Simulation summary

Al3Ga4Sb2As5 (Imm2) / PET-OMAD-S (machine-learned potential) / formation energy per atom: -0.28 eV per atom
TaZrHfS6 (R3) / PET-OMAD-S (machine-learned potential) (remark: doubtful: it includes the strain energy of another functional's geometry) / formation energy per atom: -1.41 eV per atom
CoCd4 (I4/m) / r2SCAN / formation energy per atom: 0.22 eV per atom
C4H12CaO10 (P-1) / r²SCAN+rVV10 / formation energy per atom: -1.18 eV per atom
NiBiON (P4/nmm) / r2SCAN / formation energy per atom: -0.17 eV per atom
Nb3B2 (P-3m1) / r²SCAN+rVV10 / formation energy per atom: -0.43 eV per atom
Zn2Mg2SiN4 (Pbca) / r2SCAN / formation energy per atom: -0.76 eV per atom
Al6Cu3Rh (P3m1) / PET-MAD-S 1.6 (machine-learned potential) / formation energy per atom: -0.43 eV per atom
orthorhombic MgGeN2 / r2SCAN / formation energy per atom: -0.73 eV per atom
Al2GaMgSr (Imm2) / r2SCAN / formation energy per atom: -0.34 eV per atom
ordered Cd0.75Hg0.25Se (Pmc21) / r2SCAN / formation energy per atom: -0.63 eV per atom
SnCs2O12H6 (P-3) / r²SCAN+rVV10 / formation energy per atom: -0.85 eV per atom